DFT results

| formula | symmetry | functional | result |
|---|---|---|---|
| zinc blende ZnSe | F-43m | PET-OMAD-S (machine-learned potential) | volume of the conventional unit cell (Z = 4) 179.0 Å³ |
| sodium scandium tetrafluoride | R-3m | DFT (LDA) | volume of the conventional unit cell (hexagonal axes, Z = 3) 204.0 Å³ |
| zircon-type LuVO4 | I41/amd | DFT (r2SCAN) | volume of the conventional unit cell 308.2 Å³; number of formula units Z 4 |
| In1 Ni1 Y1 | P-62m | DFT (r2SCAN) | volume of the conventional unit cell 180.1 Å³; number of atoms in the cell 9 |
| 4H-SnS2 | P63mc | PBE+D3 | volume of the conventional unit cell 139.6 Å³; number of atoms in the cell 6 |
| K4YAc6Cl25 | Pm | HSEsol | volume of the conventional unit cell (Z = 1) 1013 Å³; volume per atom 28.15 Å³ |
| hexagonal lanthanum oxysulfide | - | DFT-PBE | volume of the conventional unit cell 100.7 Å³; number of atoms in the cell 5 |
| NiPtSi4 | P4/mmm | DFT (r2SCAN) | volume of the conventional unit cell (Z = 1) 87.14 Å³ |
| Tm2Mn3Ni9P7 | P-6 | DFT-PBE | volume of the conventional unit cell (Z = 1) 257.9 Å³; volume per atom 12.28 Å³ |
| As2 Te1 Y3 | I4/mmm | DFT (r2SCAN) | volume of the conventional unit cell (Z = 2) 314.4 Å³; volume per atom 26.20 Å³ |
| Bi2 Co1 La4 | I4/mmm | DFT (r2SCAN) | volume of the conventional unit cell 451.2 Å³; number of formula units Z 2 |
| Ga7N6As | R3m | DFT-PBE | volume of the conventional unit cell (hexagonal axes) 551.5 Å³; number of formula units Z 3; volume per atom 13.13 Å³ |
| Co1 Fe3 Ni8 | Pmmm | PET-OMat-S (machine-learned potential) | volume of the conventional unit cell (Z = 1) 132.0 Å³; volume per atom 11.00 Å³ |
| Mo1 Nb4 Ta3 | Im-3m | DFT (r2SCAN) | volume of the conventional unit cell 282.7 Å³; number of atoms in the cell 16 |
| Mg1 Pb2 Se3 | P-3m1 | hybrid DFT (HSE06) | volume of the conventional unit cell 158.2 Å³; number of atoms in the cell 6 |
| Cu1 Zr1 | Pm-3m | EAM (force field) | volume of the conventional unit cell 33.46 Å³; number of atoms in the cell 2 |